Crystal; Symmetry; Case; Method; Remark; Result; experimental value
MnGe(BO3)2; #148; -; r2SCAN+U; -; "B/G 1.96; vl 7.99 km s⁻¹; shear wave velocity 4.40 km s⁻¹; average sound velocity 4.91 km s⁻¹; characteristic Debye temperature Θ 697 K; κ_min 2.1 W m-1 K-1"; -
FrAgNpSe3; #63; -; HSE; -; calculated band-gap energy 1.81 eV; -
Zr3ZnN; #63; neutral nitrogen-site vacancy (V(N)), nitrogen-rich environment; r²SCAN; -; formation enthalpy 4.97 eV; -
LiSrN; P42/mmc; (001) surface, ending in half a plane of LiN over Sr; r²SCAN; -; workfunction 2.23 eV; -
Cu3Ag; #47; -; r²SCAN; -; "principal EFG component Vzz at the Ag site 2.15 ×10²¹ V/m²; silver electric field gradient (EFG) asymmetry parameter 0.12"; -
Pt2Te; #63; -; r2SCAN+rVV10; -; "absorption cross section per particle volume (C_abs/V) for a small sphere immersed in water, 400 to 700 nm 15 μm²/μm³; absorption cross section per particle volume (C_abs/V) for a small sphere immersed in water, 700 to 1350 nm 4.4 μm²/μm³"; -
Rb2Na2PaSe4; #12; -; r2SCAN+rVV10; -; heat of formation -1.46 eV per atom; -
Pd8BiP2; #12; -; r²SCAN; -; "C44 31.9 GPa; C55 46.4 GPa; C66 20.6 GPa; C15 -6.0 GPa; C25 -14.4 GPa; C35 -13.5 GPa"; -
HfGaAl2; #139; -; r2SCAN-L; -; "electronic density of states near the Fermi level (within about 0.2 eV) 0.284 states/eV per atom; mean Fermi velocity ⟨vF⟩ 7.367 10⁵ m/s"; -
TiMnRhPt; F-43m; -; r²SCAN; -; "absorption cross section per particle volume (C_abs/V) for a small sphere immersed in water, 400 to 700 nm 11 μm²/μm³; absorption cross section per particle volume (C_abs/V) for a small sphere immersed in water, 700 to 1350 nm 6.0 μm²/μm³"; -
IrAsTe; #198; -; r²SCAN; -; "unit-cell parameter a 6.204 Å; ρ 10.98 g/cc; mean nearest-neighbour (NN) spacing 2.551 Å; average bond length from Te to its 4 closest atoms 2.637 Å"; IrAsTe (pyrite type, Pa-3): density = 11.19 g/cm³ (298 K, X-ray density)
YAgAs; #194; -; GGA-PBEsol; -; electronic density of states near the Fermi level (within about 0.2 eV) 0.569 states/eV per atom; -
ordered LaCu2Zn1.5Hg0.5; #21; -; PET-OMat-S (machine-learned potential); -; V/N 19.3 A^3/atom; -
Sr3BN3; #123; boron-site vacancy (V(B)); HSE; -; "(+1/0) defect level above the top of the valence band 0.90 eV; (+1/0) defect level below the bottom of the conduction band 0.43 eV; (-2/-3) defect level above the top of the valence band 1.25 eV"; -
ZrMoSn2S8; #12; +2.4% [100] uniaxial strain, lateral dimensions fixed; GAM; -; electronic density of states near the Fermi level (within about 0.4 eV) 0.473 states/eV per atom; -
amorphous Si58Al42 oxynitride with 47% N; -; -; r2SCAN+rVV10; "a learned potential made the glass; this method failed its lab check; its conductivities tend to be low"; "Allen–Feldman thermal conductivity κAF at 300 K 1.32 W m-1 K-1; α(300 K) 0.611 mm²/s"; -
Hf6PdSn; #200; -; r²SCAN; -; "C11 224 GPa; C12 65.1 GPa; C44 38.6 GPa"; -
Ca2CuAuGa; #8; -; r²SCAN; -; "electronic density of states near the Fermi level (within about 0.4 eV) 0.456 states/eV per atom; maximum zone-centre phonon frequency ω_max of the modelled cell 208.6 cm-1; enthalpy of mixing ΔH_mix from the Immm end members Ca2Cu2Ga and Ca2Au2Ga -20.88 meV atom⁻¹"; -
CaPtF6(01-12) on top of HfO2(011) [Pbca]; -; -; r2SCAN+rVV10 with HSE06 band edges; -; "band offset VBM(CaPtF6) − VBM(HfO2) -0.897 eV; band offset CBM(CaPtF6) − CBM(HfO2) -2.26 eV"; -
Sr2MgH6; #164; copper on the magnesium site (Cu(Mg)); r2SCAN with HSE06 band edges; further charges may be stable; "number of unpaired spins in charge state +3 0.00; number of unpaired spins in charge state +2 1; number of unpaired spins in charge state +1 0.00; number of unpaired spins in charge state -1 0.00"; -
Y2RuRh; #225; -; r²SCAN; -; "absorption cross section per particle volume (C_abs/V) for a small sphere immersed in water, 400 to 700 nm 22 μm²/μm³; absorption cross section per particle volume (C_abs/V) for a small sphere immersed in water, 700 to 1350 nm 6.3 μm²/μm³"; -
Bi3VO7; P-1; (001) surface, ending in Bi over O; r²SCAN; -; displacement of surface bismuth atoms away from the middle of the slab -0.36 Å; -
beta-quartz-type beryllium fluoride; -; positive charge carriers (holes); HSE06 + SOC; The holes are so heavy that they may hop rather than move in bands, which the calculation assumes; "Seebeck coefficient at 300 K and a carrier concentration of 1e+18 cm⁻³ 849 μV K⁻¹; Seebeck coefficient at 300 K and a carrier concentration of 1e+19 cm⁻³ 651 μV K⁻¹; Seebeck coefficient at 300 K and a carrier concentration of 1e+20 cm⁻³ 453 μV K⁻¹; Seebeck coefficient at 300 K and a carrier concentration of 1e+21 cm⁻³ 256 μV K⁻¹"; -
amorphous W52Ta26Si15P7; -; -; r²SCAN; "a learned potential made the glass; not converged"; Seebeck coefficient α (T = 300 K) -0.5 μV K⁻¹; -
NaErS2; #166; nitrogen on the sulfur site (N(S)); r2SCAN with HSE06 band edges; -; "number of unpaired spins in charge state +2 1; number of unpaired spins in charge state +1 0.00; number of unpaired spins in charge state 0 1; number of unpaired spins in charge state -1 0.00"; -
half-Heusler ZrRhSb; -; selenium on the antimony site (Se(Sb)), in the growth regime where the defect forms most readily; r2SCAN with HSE06 band edges; further charges may be stable; "E_f(q = +1, EF = E_VBM) 0.18 eV; E_f(q = 0, EF = E_VBM) 1.68 eV"; -
Ba2SrYO4; #10; -; r²SCAN; -; "avg. Bader vol. (Ba) 24.8 Å^3; avg. Bader vol. (Sr) 16.6 Å^3; avg. Bader vol. (Y) 13.4 Å^3; avg. Bader vol. (O) 15.7 Å^3"; -
Sr2RuIrIn4; Amm2; -; r²SCAN; -; "absorption cross section per particle volume (C_abs/V) for a small sphere immersed in water, 400 to 700 nm 21 μm²/μm³; absorption cross section per particle volume (C_abs/V) for a small sphere immersed in water, 700 to 1350 nm 6.2 μm²/μm³"; -
La6WO12; R-3; interstitial La; r2SCAN with HSE06 band edges; further charges may be stable; "E_ZPL (hole capture, initial charge +2) 3.06 eV; Franck–Condon shift for hole capture at charge +2 1.06 eV; mean phonon energy ħω for hole capture at q = +2 66 meV; lower-bound estimate of the Huang–Rhys parameter S for hole trapping in charge state +2 16.2; classical energy barrier for hole capture by multiphonon emission at charge +2 0.94 eV; free-to-bound emission peak (radiative hole capture, initial q = +2) 2.00 eV"; -
La5PSe4; I4/mmm; -; r2SCAN+rVV10; -; band center ε_4p − EF of occupied Se states -4.41 eV; -
(110)-oriented ordered Hf0.75Zr0.25C surface; #123; 4.6 Å thick layer; r2SCAN+rVV10+SOC; doubtful: it includes the strain energy of another functional's geometry; specific surface energy 2.17 J/m2; -
Cd2Mn2O7; #2; -; r2SCAN+U; -; heat of formation -1.39 eV per atom; -